First-principles data

Formula & Space group & Theory & Result \\
\hline
Sc₁₀Ge₆N & P3̄1m, No. 162 & r²SCAN & volume of the conventional unit cell 318.8 Å³; number of atoms in the cell 17 \\
HfTa₂W₃C₆ & P4mm, No. 99 & r²SCAN & volume of the conventional unit cell (Z = 1) 130.9 Å³; volume per atom 10.90 Å³ \\
Pt₂CoAl₃ & P4/mmm, No. 123 & LDA & volume of the conventional unit cell 78.17 Å³; number of formula units Z 1 \\
WMoO₆ & Pc, No. 7 & r²SCAN+U & volume of the conventional unit cell 425.6 Å³; number of formula units Z 4 \\
rutile-type OsO₂ & - & SCAN & volume of the conventional unit cell (Z = 2) 63.60 Å³ \\
BaMgTe₂ & P4/mmm, No. 123 & r²SCAN & volume of the conventional unit cell 147.0 Å³; number of formula units Z 1 \\
Pd₅As & C2/m, No. 12 & PBEsol & volume of the conventional unit cell (Z = 4) 353.0 Å³ \\
ordered Sn₀.₅Ge₀.₅O₂ & Pmn2₁, No. 31 & PET-OMat-S (machine-learned potential) & volume of the conventional unit cell 134.0 Å³; number of atoms in the cell 12 \\
BaSrTi₂O₆ & Pmm2, No. 25 & PBEsol & volume of the conventional unit cell (10 atoms) 122.5 Å³ \\
MgHgZnTe3 & Imm2 & PBEsol & volume of the conventional unit cell (12 atoms) 381.3 Å³ \\
TaCoGe & F4̄3m, No. 216 & r²SCAN & volume of the conventional unit cell 181.7 Å³; number of atoms in the cell 12 \\
ordered Ga₀.₅Al₀.₅P & I4̄2d, No. 122 & PET-OMat-S (machine-learned potential) & volume of the conventional unit cell 334.1 Å³; number of atoms in the cell 16 \\